DFT results

When Ti5Ga3 (space group I4/mcm) is calculated with PBE, the total spin moment is 2.3 μB per formula unit.
When tetragonal WSc (space group P4/nmm) is calculated with r2SCAN (remark: the magnetic order is undecided), the total spin moment is 0.8 μB per formula unit.
We ran HSE06 on CoNi5Al2 (space group I4/mmm) and found that its total spin moment is 4.06 μB per formula unit.
We ran r2SCAN+U on Mg5V3O8 (space group C2) and found that its total spin moment is 0.00 μB per formula unit.
We ran r2SCAN on LuTaN2 (space group P63/mmc) and found that its total spin moment is 0.00 μB per formula unit.
When Mn3Ga9Ge (space group P63/mmc) is calculated with r2SCAN, the total spin moment is 0.00 μB per formula unit.
We ran r2SCAN on orthorhombic PuNiKS₃ (space group Cmcm) and found that its total spin moment is 0.00 μB per formula unit.
When tetragonal TaCrO₄ (space group I4₁md) is calculated with r2SCAN+U, the total spin moment is 0.00 μB per formula unit.
When Mn6Fe3Se10 (space group P2) is calculated with r2SCAN, the total spin moment is 4.00 μB per formula unit.
When cubic GaIn₇Sb₈ (space group F4̄3m) is calculated with r2SCAN+rVV10, the total spin moment is 0.00 μB per formula unit.
We ran r2SCAN on cubic SiP₃ (space group Im3̄) and found that its total spin moment is 0.00 μB per formula unit.
We ran r2SCAN on tetragonal Ni₄Co₃V (space group I4/mmm) and found that its total spin moment is 6.54 μB per formula unit.
When tetragonal ZnMnS₂ (space group P4̄m2) is calculated with LDA+U, the total spin moment is 0.00 μB per formula unit.
When hexagonal MoNb₃S₈ (space group P6̄m2) is calculated with LDA, the total spin moment is 0.00 μB per formula unit.
We ran r2SCAN on rhombohedral VMgKO₄ (space group R3̄) and found that its total spin moment is 0.00 μB per formula unit.
We ran r2SCAN+U on K2Tl3PuO6 (space group C2/m) and found that its total spin moment is 0.00 μB per formula unit.
We ran r2SCAN on tetragonal Ir₆RhCr (space group P4/mmm) and found that its total spin moment is 0.00 μB per formula unit.
When TiCo2Ir (space group P4/mmm) is calculated with r2SCAN, the total spin moment is 2.79 μB per formula unit.
When triclinic Sn₂Fe₃Li₅O₁₀ (space group P1̄) is calculated with r2SCAN+U, the total spin moment is 0.00 μB per formula unit.
When Ni2FeF7 (space group P4/mmm) is calculated with r2SCAN+U, the total spin moment is 0.00 μB per formula unit.
When monoclinic Cd₂Cs₂Te₃ (space group C2/c) is calculated with r2SCAN, the total spin moment is 0.00 μB per formula unit.
We ran r2SCAN on rhombohedral HgZrB₂O₆ (space group R3̄) and found that its total spin moment is 0.00 μB per formula unit.
We ran PBEsol on rhombohedral NiGeO₃ (space group R32) (remark: another spin order may be lower) and found that its total spin moment is 2.0 μB per formula unit.
When orthorhombic Sn₂Hf₂Se₅S (space group Pmn2₁) is calculated with r2SCAN, the total spin moment is 0.00 μB per formula unit.